Computed values

compound, symmetry, case, method, workfunction [eV]
CoPS3, "C2/m, #12", "2D sheet, 1 layer thick", r2SCAN+rVV10, 4.74